First-principles data

r2SCAN predicts that GeSc2Te4 (space group #166) (remark: doubtful: it includes the strain energy of another functional's geometry) has a ΔHf of -0.4 eV/atom.